DFT results

r2SCAN meta-GGA run on triclinic KHSeO₃ (potassium biselenite) in P-1 finished: electron density of states mass = 2.8 m_e, effective density of conduction states at 300 K = 1.2e+20 per cm³, distance to the next conduction band = 0.12 eV, hole mass = 4.0 m_e, hole density of states mass = 6.9 m_e, effective density of valence states at 300 K = 4.6e+20 per cm³
r2SCAN+SOC run on L12 PdCu₃(311) slab, film 4.4 angstroms in thickness (remark: doubtful: it includes the strain energy of another functional's geometry) finished: surface energy = 1.82 J/m2
HSE06+BSE run on monoclinic BaC₂ (barium acetylide) in C2/m finished: binding energy of the lowest direct exciton = 0.699 eV, refractive index at 589 nm with excitons = 1.974
r2SCAN meta-GGA run on Mg2AgSn in P4/mmm finished: states at the Fermi level = 0.31 per eV per atom